We ran r2SCAN+rVV10 on C13H9AgN4O3 in Cc and found that its number of 4d electrons per silver atom in filled states is 9.8, its occupied Ag 4d band center relative to the valence band maximum is -1.77 eV, its number of 2p electrons per carbon atom in filled states is 2.7, its occupied C 2p band center relative to the valence band maximum is -5.33 eV, its number of 2p electrons per oxygen atom in filled states is 4.5 and its occupied O 2p band center relative to the valence band maximum is -3.32 eV.